First-principles data

## Mg<sub>2</sub>GeSiP<sub>4</sub> (I-4, no. 82)
r2SCAN, quasi-harmonic to first order results
mean linear thermal expansion coefficient at 300 K from r2SCAN: 4.3 ×10⁻⁶ K⁻¹
average linear thermal expansion coefficient from 300 to 1000 K calculated with r2SCAN: 5.3 ×10⁻⁶ K⁻¹
mode-averaged Grüneisen parameter at 300 K calculated with the r²SCAN functional: 0.57
constant-volume thermal pressure coefficient at 300 K from the r2SCAN functional: 0.93 MPa/K
linear thermal expansion coefficient along the a axis at 300 K (r2SCAN): 7.8 ×10⁻⁶ K⁻¹
coefficient of thermal expansion α<sub>b</sub> in the b direction at 300 K calculated with r2SCAN: 7.8 ×10⁻⁶ K⁻¹

## Y<sub>4</sub>Ni<sub>3</sub>Zn (Pmm2, no. 25)
r2SCAN, quasi-harmonic to first order results
mean linear thermal expansion coefficient at 300 K from r2SCAN: 12.12 ×10⁻⁶ K⁻¹
average linear thermal expansion coefficient from 300 to 1000 K calculated with r2SCAN: 12.6 ×10⁻⁶ K⁻¹
mode-averaged Grüneisen parameter at 300 K calculated with the r²SCAN functional: 1.35
constant-volume thermal pressure coefficient at 300 K from the r2SCAN functional: 2.65 MPa/K

## LiCa<sub>3</sub>Al<sub>6</sub>O<sub>12</sub> (Cmm2, no. 35)
r2SCAN, quasi-harmonic to first order results
mean linear thermal expansion coefficient at 300 K from r2SCAN: 4.4 ×10⁻⁶ K⁻¹
average linear thermal expansion coefficient from 300 to 1000 K calculated with r2SCAN: 6.4 ×10⁻⁶ K⁻¹
mode-averaged Grüneisen parameter at 300 K calculated with the r²SCAN functional: 0.34
constant-volume thermal pressure coefficient at 300 K from the r2SCAN functional: 0.58 MPa/K

## Si<sub>3</sub>C (P-4m2, no. 115)
r2SCAN, quasi-harmonic to first order results
mean linear thermal expansion coefficient at 300 K from r2SCAN: 3.0 ×10⁻⁶ K⁻¹
average linear thermal expansion coefficient from 300 to 1000 K calculated with r2SCAN: 4.4 ×10⁻⁶ K⁻¹
mode-averaged Grüneisen parameter at 300 K calculated with the r²SCAN functional: 0.58
constant-volume thermal pressure coefficient at 300 K from the r2SCAN functional: 1.17 MPa/K

## lanthanum gallium garnet (Ia-3d, no. 230)
r2SCAN, quasi-harmonic to first order results
mean linear thermal expansion coefficient at 300 K from r2SCAN: 7.2 ×10⁻⁶ K⁻¹
average linear thermal expansion coefficient from 300 to 1000 K calculated with r2SCAN: 8.4 ×10⁻⁶ K⁻¹
mode-averaged Grüneisen parameter at 300 K calculated with the r²SCAN functional: 1.32
constant-volume thermal pressure coefficient at 300 K from the r2SCAN functional: 3.37 MPa/K